First-principles data

## Cs2S5O16 in P21
r²SCAN results
mean Bader basin volume (Cs): 37.5 Å³
mean Bader basin volume (S): 4.2 Å³
mean Bader basin volume (O): 17.3 Å³

## Mg3Ir2Al7 in C2/c
r²SCAN results
mean Bader basin volume (Mg): 6.6 Å³
mean Bader basin volume (Ir): 42.5 Å³
mean Bader basin volume (Al): 15.7 Å³

## Li4BeH6 in Cc
r²SCAN results
mean Bader basin volume (Li): 3.7 Å³
mean Bader basin volume (Be): 2.1 Å³
mean Bader basin volume (H): 13.8 Å³

## Rb2BaU2S7 in I4/mmm
r2SCAN+rVV10 results
mean Bader basin volume (Rb): 29.9 Å³
mean Bader basin volume (Ba): 28.1 Å³
mean Bader basin volume (U): 18.0 Å³
mean Bader basin volume (S): 32.9 Å³

## ScCrIr4Ga2 in P4/mmm
r²SCAN results
mean Bader basin volume (Sc): 9.0 Å³
mean Bader basin volume (Cr): 8.9 Å³
mean Bader basin volume (Ir): 19.0 Å³
mean Bader basin volume (Ga): 10.8 Å³

## Ta4GaGeC2 in P-6m2
r²SCAN results
mean Bader basin volume (Ta): 13.3 Å³
mean Bader basin volume (Ga): 18.9 Å³
mean Bader basin volume (Ge): 18.8 Å³
mean Bader basin volume (C): 11.2 Å³

## Mg2Ta2FeCoIr2 in P-4m2
r²SCAN results
mean Bader basin volume (Mg): 4.8 Å³
mean Bader basin volume (Ta): 14.1 Å³
mean Bader basin volume (Fe): 14.8 Å³
mean Bader basin volume (Co): 15.1 Å³
mean Bader basin volume (Ir): 25.0 Å³

## K2Na2HgAs2 in R-3m
r2SCAN+rVV10 results
mean Bader basin volume (K): 24.5 Å³
mean Bader basin volume (Na): 12.8 Å³
mean Bader basin volume (Hg): 48.0 Å³
mean Bader basin volume (As): 52.4 Å³

## ZrTiC in C2/m
r²SCAN results
mean Bader basin volume (Zr): 17.4 Å³
mean Bader basin volume (Ti): 13.6 Å³
mean Bader basin volume (C): 14.7 Å³

## Na2MgAlF7 in Imma
r²SCAN results
mean Bader basin volume (Na): 8.8 Å³
mean Bader basin volume (Mg): 4.3 Å³
mean Bader basin volume (Al): 3.0 Å³
mean Bader basin volume (F): 14.7 Å³

## FeInGaO4 in Imma
r2SCAN+U results
mean Bader basin volume (Fe): 9.2 Å³
mean Bader basin volume (In): 11.0 Å³
mean Bader basin volume (Ga): 9.2 Å³
mean Bader basin volume (O): 12.9 Å³

## Sr4Bi6Se13 in P21/m
r2SCAN+rVV10 results
mean Bader basin volume (Sr): 19.8 Å³
mean Bader basin volume (Bi): 24.2 Å³
mean Bader basin volume (Se): 34.1 Å³